{"formula": "gallium aluminum nitride GaAl3N4", "sg": "P-43m", "case": "N_i", "xc": "r²SCAN with HSE06 band edges", "remark": "further charges may be stable", "zero-phonon energy for hole capture at a centre of charge 0 [eV]": 2.33, "relaxation energy for hole capture in charge state 0 [eV]": 1.23, "⟨ħω⟩ (h⁺ capture, initial q = 0) [meV]": 83, "lower bound on the Huang–Rhys factor S for hole capture in charge state 0": 14.8, "classical hole capture barrier (q = 0) [eV]": 0.25, "photoluminescence peak energy for radiative recombination of a valence-band hole with the defect in charge state 0 [eV]": 1.10}
{"formula": "LaOSe", "sg": "Cmce", "xc": "DFT (r2SCAN)", "avg. Bader charge (La) [e]": 2.05, "avg. Bader charge (O) [e]": -1.37, "avg. Bader charge (Se) [e]": -0.68}
{"formula": "Ti3NbZn4 intermetallic", "sg": "Pmmm", "xc": "DFT (r2SCAN)", "mean atomic volume [A^3/atom]": 15.4}
{"formula": "LaSnSbO6", "sg": "P312", "xc": "hybrid DFT (HSE06)", "calculated direct gap Eg^dir [eV]": 5.18, "calculated fundamental gap including spin–orbit effects [eV]": 5.03, "calculated spin-orbit-corrected direct band-gap energy [eV]": 5.15}
{"formula": "barium indium oxide Ba3In2O6", "sg": "I4/mmm", "case": "N_O, 8g site at (0, 0.5, 0.08)", "xc": "r²SCAN with HSE06 band edges", "zero-phonon energy for hole capture at a centre of charge -1 [eV]": 1.94, "relaxation energy for hole capture in charge state -1 [eV]": 0.82, "⟨ħω⟩ (h⁺ capture, initial q = -1) [meV]": 42, "lower bound on the Huang–Rhys factor S for hole capture in charge state -1": 19.5, "classical hole capture barrier (q = -1) [eV]": 0.38, "photoluminescence peak energy for radiative recombination of a valence-band hole with the defect in charge state -1 [eV]": 1.12}
{"formula": "lithium titanium chromium sulfide Li2TiCrS4", "sg": "P2/m", "xc": "DFT (PBEsol)", "bulk elastic modulus [GPa]": 66}
{"formula": "double perovskite La2NiRuO6", "case": "V_La migration, ion charge: 3, path: the easiest", "xc": "r²SCAN+U on a learned potential's paths", "migration barrier [eV]": 2.41}
{"formula": "Ag2HgSiTe3Se", "sg": "Cm", "case": "CB electrons", "xc": "r²SCAN + SOC", "remark": "The undoped crystal's own electrons and holes change the coefficient by 10 μV/K or more up to 10¹⁸ per cm³ at 600 K and up to 10¹⁹ at 900 K, and the second set's often at heavier doping and lower temperature too. Those values hang on the gap, and on giving electrons and holes the same relaxation time. r2SCAN usually makes a gap too narrow. HSE06 gives these bands a gap of 0.83 eV", "S at carrier concentration 1e+18 cm⁻³ and T = 900 K [μV K⁻¹]": -226, "S at carrier concentration 1e+19 cm⁻³ and T = 900 K [μV K⁻¹]": -332, "S at carrier concentration 1e+20 cm⁻³ and T = 900 K [μV K⁻¹]": -194, "S at carrier concentration 1e+21 cm⁻³ and T = 900 K [μV K⁻¹]": -60}
{"formula": "TlCeGeS4", "sg": "P-1", "xc": "r²SCAN+rVV10", "electron effective mass mn* (density of states) [mₑ]": 5.3, "electron effective density of states (Nc) at 300 K [cm⁻³]": 3e+20, "energy separation to the next conduction band of the same spin [eV]": 0.00, "separation between the spin-up and spin-down conduction band minima [eV]": 0.22, "m*_DOS,h [mₑ]": 14, "effective density of states in the valence band at 300 K [cm⁻³]": 1.3e+21}
{"formula": "scandium magnesium boride Sc2MgB6", "sg": "Pmma", "xc": "DFT (r2SCAN)", "mean atomic volume [A^3/atom]": 9.9}
{"formula": "Ba4OF6", "sg": "P63mc", "xc": "DFT (r2SCAN)", "per-axis rms displacement of Ba atoms from equilibrium at 0 K [Å]": 0.042, "per-axis rms displacement of O atoms from equilibrium at 0 K [Å]": 0.061, "per-axis rms displacement of F atoms from equilibrium at 0 K [Å]": 0.077}
{"formula": "Cd2TeO5", "sg": "C2/c", "xc": "PBE0", "net magnetization [μB per atom]": 0.00}
{"formula": "Sr3Pd3Zn", "sg": "C2/m", "xc": "DFT (r2SCAN)", "bulk resistivity times mean free path along the axis where the product is largest [×10⁻¹⁶ Ω m²]": 36.7}
{"formula": "Cm2SeF4", "sg": "R-3m", "xc": "DFT (r2SCAN)", "total magnetic moment [μB per formula unit]": 0.00}
{"formula": "Te2Se", "sg": "P6_3/mmc", "xc": "r²SCAN+rVV10", "bulk resistivity times mean free path along the axis where the product is largest [×10⁻¹⁶ Ω m²]": 195}
{"formula": "YAgSi", "sg": "P-62m", "case": "electrons", "xc": "HSE06 + SOC", "S at carrier concentration 1e+18 cm⁻³ and T = 900 K [μV K⁻¹]": -13, "S at carrier concentration 1e+19 cm⁻³ and T = 900 K [μV K⁻¹]": -14, "S at carrier concentration 1e+20 cm⁻³ and T = 900 K [μV K⁻¹]": -22, "S at carrier concentration 1e+21 cm⁻³ and T = 900 K [μV K⁻¹]": -43}